formula & symmetry & theory & remark & result \\
\hline
WVPd4 & P4/mmm & PET-OMAD-S (machine-learned potential) & - & cell volume 86.34 Å³; number of atoms in the cell 6 \\
intermetallic ScZr$_2$Ni$_2$ & C2/m & r2SCAN & - & conventional cell volume (20 atoms) 360.6 Å³ \\
yttrium osmium boride (YOs$_2$B$_2$) & Fddd & r2SCAN & - & cell volume V (40 atoms) 582.0 Å³ \\
SbS$_2$ClF$_6$ & P1 & rev-vdW-DF2 & - & unit-cell volume 188.6 Å³; number of formula units Z 1 \\
vacancy-ordered double perovskite Rb$_2$SnCl$_6$ & - & r2SCAN & - & volume of the unit cell 1055 Å³; number of formula units Z 4 \\
intermetallic SrMgPd & Pnma & r2SCAN & - & unit-cell volume 299.5 Å³; number of atoms in the cell 12 \\
niobium silicide (Nb$_5$Si$_3$) & I4/mcm & r2SCAN & - & cell volume V 511.4 Å³; number of atoms in the cell 32 \\
lanthanum scandium telluride (LaScTe$_3$) & Pnma & r2SCAN+rVV10 & - & volume of the unit cell (20 atoms) 630.6 Å³ \\
molybdenum niobium germanide (Mo$_2$NbGe$_6$) & C222 & PET-OMat-S (machine-learned potential) & - & cell volume V (Z = 2) 284.4 Å³ \\
ordered Ba$_{0.25}$Sr$_{0.75}$O & P6$_3$/mmc & PET-OMAD-S (machine-learned potential) & - & unit cell volume (16 atoms) 280.5 Å³; volume per atom 17.53 Å³ \\
Hf16Ni31CdAl16 & I-43m & r2SCAN & - & unit cell volume (Z = 2) 1784 Å³; volume per atom 13.94 Å³ \\
intermetallic V$_{15}$WFe$_4$ & P4/mmm & r2SCAN & - & cell volume V 258.6 Å³; number of formula units Z 1 \\
intermetallic Y$_3$Ru$_2$Au & P4/mmm & r2SCAN & - & unit-cell volume 124.1 Å³; number of atoms in the cell 6 \\
intermetallic Cr$_3$Pd$_7$ & C2/m & PBEsol & not the ground state & cell volume V (Z = 2) 282.3 Å³ \\
FeMn$_2$CSn & P4/mmm & MACE-MPA-0 (machine-learned potential) & - & unit-cell volume 61.13 Å³; number of atoms in the cell 5; volume per atom 12.23 Å³ \\
cesium tin fluoride (Cs$_2$SnF$_6$) & P$\bar{3}$m1 & HSE06 & - & cell volume V 181.7 Å³; number of atoms in the cell 9; volume per atom 20.19 Å³ \\
intermetallic Fe$_2$Pt$_2$MnNi$_2$ & C2/m & PET-OMat-S (machine-learned potential) & - & volume of the conventional unit cell (Z = 2) 167.3 Å³; volume per atom 11.95 Å³ \\
SbAl$_2$NAs$_2$ & Imm2 & SevenNet-l3i5 (machine-learned potential) & - & unit cell volume 247.6 Å³; number of formula units Z 2 \\
intermetallic Li$_2$PrZn$_4$ & I4/mmm & r2SCAN & - & cell volume (14 atoms) 245.8 Å³; volume per atom 17.56 Å³ \\
Sr2ScTaO6 & C2/c & PBEsol & - & unit cell volume (40 atoms) 516.9 Å³; volume per atom 12.92 Å³ \\
K$_2$TeO$_4$ & I4/mmm & PET-OMat-S (machine-learned potential) & - & unit cell volume (14 atoms) 218.8 Å³; volume per atom 15.63 Å³ \\
cesium potassium lead fluoride (CsKPbF$_6$) & P312 & SevenNet-l3i5 (machine-learned potential) & - & cell volume (Z = 1) 224.0 Å³ \\
intermetallic ScZr$_2$Zn$_2$ & Cmcm & r2SCAN & - & unit cell volume 389.0 Å³; number of atoms in the cell 20; volume per atom 19.45 Å³ \\
W2Mo2Si7Ge & I4mm & PBEsol & - & cell volume 324.2 Å³; number of formula units Z 2; volume per atom 13.51 Å³ \\
intermetallic TaPt & P4/mmm & EAM (force field) & doubtful: it relaxed to a cell whose proportions differ from the given one's by over 8% & unit cell volume (2 atoms) 33.16 Å³; volume per atom 16.58 Å³ \\
MgZnSiGeO6 & R3 & MACE-MPA-0 (machine-learned potential) & - & cell volume (hexagonal axes, 30 atoms) 291.2 Å³ \\
ordered Cd$_{0.8}$Hg$_{0.2}$S$_{0.6}$Te$_{0.4}$ & R3m & BEEF-vdW & - & unit-cell volume (hexagonal axes, 30 atoms) 927.0 Å³ \\
lead hafnium tin oxide (Pb$_2$HfSnO$_6$) & P4/mmm & PBEsol & - & unit cell volume (10 atoms) 136.8 Å³ \\
hexagonal La$_2$O$_3$ & P$\bar{3}$m1 & HSE06 & - & unit cell volume (5 atoms) 81.66 Å³ \\
tungsten vanadium carbide (W$_3$VC$_4$) & P$\bar{6}$m2 & r2SCAN & - & unit-cell volume (8 atoms) 81.16 Å³ \\
BaSr$_3$Mg$_2$Sb$_2$As$_2$ & Cm & MACE-MPA-0 (machine-learned potential) & - & unit-cell volume 655.1 Å³; number of formula units Z 2 \\
SnGeSi & P3m1 & PET-MAD-S 1.6 (machine-learned potential) & - & unit cell volume (Z = 4) 310.6 Å³; volume per atom 25.89 Å³ \\